Simulation summary

According to r²SCAN, orthorhombic ZrS₂ (Pca2₁) has a cell volume V (Z = 4) of 242.6 Å³.
At the optB88-vdW level, monoclinic RuSe₂ (C2/m) shows a cell volume V (12 atoms) of 257.0 Å³.
At the r²SCAN level, monoclinic La₃NiPd (C2/m) shows a cell volume V (20 atoms) of 546.6 Å³.
According to r²SCAN, Ge2SnSiN4 (I-4) has a cell volume V of 223.7 Å³ and a number of formula units Z of 2.
According to PBE, trigonal HfTa₃Al₂C₂ (P3m1) has a cell volume V of 119.8 Å³ and a number of atoms in the cell of 8.
At the LDA level, tetragonal ordered PbS₀.₄Se₀.₆ (I4/mmm) shows a cell volume V of 533.0 Å³ and a number of atoms in the cell of 20.
At the PBEsol level, rhombohedral Sr₃ZnIrO₆ (R3̄c) shows a cell volume V (hexagonal axes, Z = 6) of 887.1 Å³.
At the HSEsol level, triclinic La₁₂OsMo₁₁N₃₆ (P1) shows a cell volume V of 949.8 Å³, a number of atoms in the cell of 60 and a volume per atom of 15.83 Å³.
At the vdW-DF3-opt2 level, AgI (Fm-3m) shows a cell volume V of 224.0 Å³ and a number of formula units Z of 4.
According to Buckingham (force field), trigonal TiO₂ (P3₁21) has a cell volume V of 192.6 Å³ and a number of formula units Z of 3.
According to r2SCAN+rVV10, Sb2SeBr (R-3m) has a cell volume V (hexagonal axes, 24 atoms) of 749.0 Å³.
According to HSE12s, tetragonal Y₃Hg₂In (P4/mmm) has a cell volume V of 156.6 Å³ and a number of atoms in the cell of 6.
According to r²SCAN, tetragonal Pd₈In₂P (P4/mmm) has a cell volume V (11 atoms) of 172.4 Å³.
According to r²SCAN, Ni2AuZn (I4/mmm) has a cell volume V of 102.9 Å³ and a number of formula units Z of 2.
According to r²SCAN, tetragonal ZnO (P4₂/mnm) has a cell volume V (Z = 4) of 98.72 Å³.
According to r²SCAN, K6OSI2 (Fm-3m) has a cell volume V (40 atoms) of 1419 Å³.